When Ca₃Ag₂Cu [#65] is calculated with hybrid DFT (HSE06), the conventional cell volume is 306.0 Å³ and the number of formula units Z is 2.
We ran DFT-PBEsol on rutile germania [#136] and found that its conventional cell volume (6 atoms) is 56.64 Å³.
When SnCd3Se4 [I4/mmm] is calculated with SOGGA11, the conventional cell volume is 378.1 Å³, the number of formula units Z is 2 and the volume per atom is 23.63 Å³.
When KNaNi2F6 [R32] is calculated with r2SCAN+rVV10, the conventional cell volume (hexagonal axes) is 362.1 Å³ and the number of formula units Z is 3.
We ran r2SCAN+rVV10 on Al₅PAsSb₃ [#160] and found that its conventional cell volume (hexagonal axes) is 780.0 Å³, its number of atoms in the cell is 30 and its volume per atom is 26.00 Å³.
We ran DFT (r2SCAN) on Rb₂Pt₃O₈ [#12] and found that its conventional cell volume (Z = 2) is 419.9 Å³.
When KSrSb [#189] is calculated with DFT (r2SCAN), the conventional cell volume (9 atoms) is 354.9 Å³ and the volume per atom is 39.43 Å³.
We ran DFT-PBEsol on LaAu₂ZnGa [#119] and found that its conventional cell volume is 204.9 Å³ and its number of atoms in the cell is 10.
We ran hybrid DFT (HSE06) on LiMgHgSb [#216] and found that its conventional cell volume is 350.0 Å³ and its number of formula units Z is 4.
We ran DFT (r2SCAN) on LiSr₃NbO₆ [#167] and found that its conventional cell volume (hexagonal axes) is 929.3 Å³, its number of formula units Z is 6 and its volume per atom is 14.08 Å³.
When quicklime (CaO) [#194] is calculated with r2SCAN+D4, the conventional cell volume is 54.58 Å³ and the number of atoms in the cell is 4.
We ran r2SCAN+rVV10 on KCaYCl₆ [#163] and found that its conventional cell volume (Z = 2) is 547.9 Å³.